Calculated properties

We ran DFT-r2SCAN on fcc Ca (Fm-3m) (-3% biaxial strain in the (001) plane) and found that its density of states within about 0.2 eV of the Fermi level is 1.170 states/eV per atom, its mean Fermi velocity is 4.467 10⁵ m/s, its Drude plasma energy (mean over directions) is 4.550 eV, its Drude plasma energy (in the basal plane) is 4.578 eV, its Drude plasma energy (along c) is 4.493 eV and its resistivity times mean free path, ρλ (mean over directions) is 12.90 10⁻¹⁶ Ω m². When dolomite (CaMgC₂O₆) is calculated with HSE06, on the structure from r2SCAN, the electronic permittivity in HSE06 is 2.59. When In₂Na (Fd-3m, No. 227) is calculated with DFT-PBEsol, the density of states within about 0.2 eV of the Fermi level is 0.466 states/eV per atom, the Drude plasma energy (mean over directions) is 6.513 eV and the resistivity times mean free path, ρλ (mean over directions) is 11.91 10⁻¹⁶ Ω m². When PtIrLa₂P₂ (Imm2, No. 44) (NSP calculation) is calculated with DFT-r2SCAN, the volume is 21.0 Å³ per atom. When PdTe (P63/mmc) (on the lattice of ScTe) is calculated with SevenNet-0 (machine-learned potential), the elastic constant C11 is -10.36 GPa, the elastic constant C12 is 103.8 GPa, the elastic constant C13 is 45.49 GPa, the elastic constant C33 is 68.93 GPa and the elastic constant C44 is -2.80 GPa. When B₃P₂Sb (Imm2, No. 44) is calculated with PET-OMat-S (machine-learned potential), the formation energy is -0.08 eV per atom. When alpha-Gd₂S₃ is calculated with DFT-r2SCAN, the bulk modulus is 80 GPa. When Os₃Ti (Pm-3m, No. 221) is calculated with DFT-PBE, the formation energy is -0.12 eV per atom.